| formula | space group | system | method | remark | result |
|---|---|---|---|---|---|
| Sr<sub>3</sub>CuIrO<sub>6</sub> | C2/c | neutral strontium vacancy, 8f site at (0.19, 0.42, 0.38), Sr-rich conditions | r2SCAN | - | formation energy 5.94 eV |
| cubic MgAl<sub>2</sub>O<sub>4</sub>(100)/tetragonal ThOS(001) interface | - | - | r2SCAN+rVV10 with HSE06 band edges | - | valence offset (film less substrate) -2.36 eV; conduction offset (film less substrate) 3.07 eV |
| polar orthorhombic ZrO<sub>2</sub>(100) with a ferroelectric orthorhombic HfO<sub>2</sub>(100) overlayer | - | - | r2SCAN+rVV10 | - | work of separation 3.75 J/m²; shortest distance across 2.13 Å; interface dipole 0.175 eV |
| B2 InLa | - | - | rVV10 | - | volume 31.2 Å³ per atom |
| trirutile-type MgTa<sub>2</sub>O<sub>6</sub>(100) with a matlockite-type NdOCl(001) overlayer | - | - | r2SCAN+rVV10 | - | work of separation 0.779 J/m²; shortest distance across 2.31 Å; interface dipole -0.474 eV |
| C<sub>16</sub>H<sub>16</sub>N<sub>2</sub>O<sub>4</sub>Zn | P2/c | - | r2SCAN+rVV10 | - | shear modulus 3.1 GPa; Young's modulus 8.6 GPa; Poisson ratio 0.38; density 1.53 g/cm³; hydrostatic bulk modulus 9.0 GPa; universal anisotropy index 4.1 |
| NaCl | R3m | under biaxial strain of +3% in the (11-20) plane | r2SCAN | - | energy relative to the unstrained cell 2.388 meV/atom; mean in-plane stress, positive in tension 0.564 GPa |
| Zr2Co2Pd | Immm | - | BLYP | - | density of states within about 0.4 eV of the Fermi level 0.946 states/eV per atom |
| Ti<sub>2</sub>Fe | I4/mmm | (110) in-plane biaxial strain of +1.5%, no out-of-plane cell relaxation | r2SCAN | - | density of states within about 0.2 eV of the Fermi level 1.124 states/eV per atom; mean Fermi velocity 2.516 10⁵ m/s; energy relative to the unstrained cell 5.600 meV/atom; mean in-plane stress, positive in tension 4.942 GPa |
| Y<sub>5</sub>ScIr<sub>6</sub> | Cmmm | - | r2SCAN | - | elastic constant (C11) 206 GPa; elastic constant (C12) 91.6 GPa; elastic constant (C13) 129 GPa; elastic constant (C22) 205 GPa; elastic constant (C23) 129 GPa; elastic constant (C33) 194 GPa |
| scheelite-type LuVO<sub>4</sub> | I4<sub>1</sub>/a | zirconium substituting for lutetium | r2SCAN with HSE06 band edges | further charges may be stable | emission width at 300 K (hole capture at charge 0) 0.62 eV |
| Rb<sub>2</sub>VF<sub>2</sub>Br<sub>4</sub>(101) surface | I4/mmm | 11.6 Å thick layer | PBEsol | - | surface energy 0.06 J/m² |
| Np<sub>2</sub>Rh<sub>2</sub>In | P4/mbm | - | r2SCAN | - | elastic constant (C11) 143 GPa; elastic constant (C12) 90.6 GPa; elastic constant (C13) 84.3 GPa; elastic constant (C33) 138 GPa; elastic constant (C44) 38.3 GPa; elastic constant (C66) 39.4 GPa |
| IrCo7 | Fm-3m | on the lattice of IrRh7 | optB86b-vdW | - | density of states within about 0.2 eV of the Fermi level 1.464 states/eV per atom; spin polarisation near the Fermi level -74.09 %; largest spin moment on one atom 1.905 μB |
| UCo<sub>2</sub>Ge<sub>2</sub> | C2/m | - | r2SCAN | metallic, and in good metals electrons carry most of the heat | bulk over shear modulus 2.26; longitudinal sound speed 4.38 km/s; transverse sound speed 2.31 km/s; mean sound speed 2.58 km/s; Debye temperature 307 K; minimum lattice thermal conductivity 0.80 W/(m K) |
| Zn<sub>2</sub>CoO<sub>4</sub> | P4<sub>1</sub>22 | - | r2SCAN+U | - | energy above hull 79 meV/atom; density 5.97 g/cm³ |
| LuMoGe | Cmcm | - | r2SCAN | - | density 10.06 g/cm³; energy above competing phases 185 meV/atom; cohesive energy 5.03 eV/atom; states at Fermi level 0.74 per eV per atom |
| CaAg<sub>3</sub>Rh<sub>4</sub>O<sub>12</sub> | Im-3 | - | r2SCAN | - | formation energy -0.94 eV per atom |
| α-LaSc<sub>3</sub>(BO<sub>3</sub>)<sub>4</sub>(11-1) surface | - | top layer 3 O, then ScO, from the bulk band edges | HSE06 | - | surface ionization energy 7.76 eV |
| bixbyite Y<sub>2</sub>O<sub>3</sub> | - | germanium substituting for yttrium adjacent to germanium substituting for yttrium | HSE06 | - | metastable transition level above valence band (+2/+1) 3.84 eV; metastable transition level below conduction band (+2/+1) 1.82 eV; metastable transition level above valence band (+1/0) 2.80 eV; metastable transition level below conduction band (+1/0) 2.86 eV; metastable transition level above valence band (0/-1) 4.59 eV; metastable transition level below conduction band (0/-1) 1.07 eV |
| SbAs<sub>3</sub>O<sub>6</sub> | R3c | - | r2SCAN | - | volume 16.1 Å³ per atom |
| ordered Mg<sub>2</sub>Ge<sub>0.5</sub>Si<sub>0.5</sub> | P4/mmm | T = 300 K | r2SCAN | - | frequency below which heat is carried (50%) 89 cm-1; frequency below which heat is carried (90%) 215 cm-1 |
| La<sub>2</sub>Mg<sub>4</sub>NiPt | Amm2 | - | r2SCAN | - | volume 22.9 Å³ per atom |
| K<sub>2</sub>GeSe<sub>3</sub> | P-1 | - | r2SCAN+rVV10 with HSE06 band edges | - | n type limit below conduction band 0.31 eV |